| crystal | space group | system | theory | (0001) out-of-plane strain [%] |
|---|---|---|---|---|
| Mg4Ge3Se5Te2 | R3m | -3% biaxial strain in the (0001) plane | HSE06 | 2.204 |